Computed values

compound & symmetry & system & method & remark & result \\
\hline
Cu2GeS2Se & Imm2 & biaxial ε_∥ = -1%, (001) plane & WC & - & calculated band gap E_g 0.00 eV \\
cubic TiN(100)/rhombohedral Cs2O(0001) stack & - & - & r²SCAN+rVV10 & this method failed a lab check: work of separation & W_sep 0.374 J m-2 \\